Simulation summary

We ran DFT (PBEsol) on Ti3Te4 in C2/m, monoclinic and found that its average Ti-site bond length (first coordination sphere) is 2.754 Å.